Simulation summary

r²SCAN+rVV10 predicts that Pmc21 AlGaN2 (010) [wurtzite (10-10)] with a Fm-3m HfO2 (111) overlayer has a work of separation W_sep of 1.73 J/m^2, a closest atomic contact across the interface of 1.93 Å and a potential step due to the interface dipole of -0.00314 eV. r2SCAN meta-GGA gives LaMg4Ga3 [No. 123] a T_c (μ* = 0.10) of 0.00 K and a T_c (μ* = 0.16) of 0.00 K. DFT (PBEsol) predicts that ordered InP0.5As0.5 [No. 160] (biaxially strained by +1% in the (0001) plane) has a lowest ω_opt(Γ) (< 0 if imaginary) of 36.72 cm-1. r²SCAN+U predicts that MnV2F6 [No. 12] has a volumetric mass density of 3.83 g/cm³ and a ΔE vs. competing phases of 39 meV per atom. r²SCAN+rVV10 predicts that amorphous Mg50Si50 oxynitride with 40% N (remark: a learned potential made the glass) has a Cahill minimum lattice thermal conductivity at 300 K of 1.4 W/mK, a Cahill-Pohl minimum thermal conductivity at high temperature of 1.8 W/mK, a longitudinal elastic wave speed of 7.76 km/s and a shear wave velocity of 4.33 km/s. r2SCAN meta-GGA predicts that Ca4Pt3Ag [No. 166] has an enthalpy of formation of -0.80 eV per atom. r2SCAN meta-GGA gives La2TiPt3Ge4 [No. 115] an unscreened intraband plasma energy of 3.06 eV, a smallest principal Drude plasma energy ħω_p of 1.02 eV, an energy of the lowest-lying plasmon of 15.21 eV, a quasi-static Q_LSPR (−ε_1/ε_2) at 633 nm of 0.02, a percentage of solar radiation absorbed by an opaque slab of 46 % and a fraction of daylight transmitted by a 10-nm-thick film of 27 %. r2SCAN meta-GGA gives BaCaCuO3 [C2/m] (at 600 K) a lattice thermal conductivity (κ_l) along [100] of 2.3 W/mK, a κ_lat (b axis) of 2.7 W/mK and a κ_ph ∥ c of 1.7 W/mK.